DFT results

GGA-PBEsol gives tetragonal Cu2BaS2 ((001) biaxial strain, ε∥ = +3%, ε⊥ = 0) an average nearest-neighbor distance of 2.575 angstrom, a minimum first-shell distance around Cu of 2.394 angstrom and a maximum first-shell bond length around copper of 2.394 angstrom. GGA-PBEsol gives SnHfPb2O6 [Pmm2, #25] ((001) biaxial strain, ε∥ = +3.6%, ε⊥ = 0) an average nearest-neighbor distance of 2.165 angstrom, a minimum first-shell distance around O of 1.997 angstrom and a maximum first-shell bond length around oxygen of 2.158 angstrom. GGA-PBEsol gives VTaN [P3m1, #156] (in the TaNbN lattice) an average nearest-neighbor distance of 2.107 angstrom and an average nearest-neighbor distance at the 3-coordinate V site of 2.066 angstrom. PBE+D3(BJ) gives ordered GeS1.75Se0.25 [P3m1, #156] (in the Sn4S7Se lattice) an average nearest-neighbor distance of 2.520 angstrom and an average nearest-neighbor distance at the 6-coordinate Ge site of 2.523 angstrom. GGA-PBEsol predicts that CoGa [Pm-3m] (on the lattice of RuGa) has an average nearest-neighbor distance of 2.590 angstrom and an average nearest-neighbor distance at the 8-coordinate Co site of 2.590 angstrom. GGA-PBEsol gives PbFBr [P4/nmm, #129] (in the PbFCl lattice) an average nearest-neighbor distance of 2.689 angstrom and an average nearest-neighbor distance at the 13-coordinate Br site of 3.288 angstrom. GGA-PBEsol predicts that Pd2V [Immm, #71] (in the TaPd2 lattice) has an average nearest-neighbor distance of 2.726 angstrom and an average nearest-neighbor distance at the 12-coordinate V site of 2.779 angstrom. GGA-PBEsol predicts that HfTi2CN2 [Imm2, #44] (+1% axial strain along [100] at fixed cross-section) has an average nearest-neighbor distance of 2.143 angstrom, a minimum first-shell distance around Ti of 2.123 angstrom and a maximum first-shell bond length around titanium of 2.223 angstrom. rev-vdW-DF2 gives a sheet of Pb3CdO4 [P4mm, #99] (thickness 1 layer) an average nearest-neighbor distance of 2.303 angstrom, a geometric thickness (center to center of the outermost atoms) of 6.525 angstrom and a lattice parameter a of 4.131 angstrom. GGA-PBEsol gives PbCl2 (lead chloride) [Fm-3m, #225] (in the BaCl2 lattice) an average nearest-neighbor distance of 3.137 angstrom and an average nearest-neighbor distance at the 8-coordinate Pb site of 3.137 angstrom. GGA-PBEsol predicts that a (11-20) slab of CdAs2O6 (cadmium metaarsenate) [P-31m, #162] (7.3 Å thick layer) has an average nearest-neighbor distance of 1.837 angstrom, a vertical distance between the film's topmost and bottommost nuclei of 6.822 angstrom and a shortest interatomic distance d_min of 1.681 angstrom. r2SCAN meta-GGA predicts that K2SbNbO6 [Pm, #6] (strained +4.5% in shear between [100] and [010]) has an average nearest-neighbor distance of 2.106 angstrom, a minimum first-shell distance around Sb of 1.977 angstrom and a maximum first-shell bond length around antimony of 2.004 angstrom. GGA-PBEsol predicts that ZnPdF6 [R-3, #148] (in the PdCdF6 lattice) has an average nearest-neighbor distance of 1.949 angstrom and an average nearest-neighbor distance at the 6-coordinate Zn site of 2.042 angstrom. GGA-PBEsol predicts that CuCo2Nb [P4/mmm, #123] (in the NbCo2Al lattice) has an average nearest-neighbor distance of 2.507 angstrom and an average nearest-neighbor distance at the 8-coordinate Cu site of 2.468 angstrom. GGA-PBEsol predicts that ordered Ga0.5Al0.5P [R3m, #160] (in the InAlP2 lattice) has an average nearest-neighbor distance of 2.454 angstrom and an average nearest-neighbor distance at the 4-coordinate Ga site of 2.456 angstrom. GGA-PBEsol gives famatinite Cu3SbS4 (strained +1.5% in shear between [110] and [001]) an average nearest-neighbor distance of 2.284 angstrom, a minimum first-shell distance around Cu of 2.258 angstrom and a maximum first-shell bond length around copper of 2.266 angstrom. GGA-PBEsol gives PtCuAl3 [P3m1] (on the lattice of CoCuAl3) an average nearest-neighbor distance of 2.399 angstrom and an average nearest-neighbor distance at the 11-coordinate Pt site of 2.566 angstrom. GGA-PBEsol predicts that ZnNaAs [P4/nmm, #129] ((001) biaxial strain, ε∥ = -2.25%, ε⊥ = 0) has an average nearest-neighbor distance of 2.696 angstrom, a minimum first-shell distance around As of 2.546 angstrom and a maximum first-shell bond length around arsenic of 2.546 angstrom. GGA-PBEsol predicts that rhombohedral aluminum carbide [R-3m, #166] (+2.25% axial strain along [0001] at fixed cross-section) has an average nearest-neighbor distance of 1.987 angstrom, a minimum first-shell distance around Al of 1.952 angstrom and a maximum first-shell bond length around aluminum of 2.222 angstrom. GGA-PBEsol gives SnZnY [P63mc, #186] (in the YAuSn lattice) an average nearest-neighbor distance of 2.868 angstrom and an average nearest-neighbor distance at the 7-coordinate Zn site of 3.003 angstrom. GGA-PBEsol gives RuAl [Pm-3m] (on the lattice of CoAl) an average nearest-neighbor distance of 2.444 angstrom and an average nearest-neighbor distance at the 8-coordinate Ru site of 2.444 angstrom. GGA-PBEsol gives Ag7Li [Fm-3m, #225] (in the LiPt7 lattice) an average nearest-neighbor distance of 2.741 angstrom and an average nearest-neighbor distance at the 12-coordinate Ag site of 2.741 angstrom. GGA-PBEsol predicts that GaSrSiH [P3m1, #156] (remark: doubtful) has an average nearest-neighbor distance of 2.098 angstrom. GGA-PBE gives the (010) surface of NbW2Mo2 [Cm] (9.0 Å film) an average nearest-neighbor distance of 2.679 angstrom, a vertical distance between the film's topmost and bottommost nuclei of 6.834 angstrom and a shortest interatomic distance d_min of 2.649 angstrom.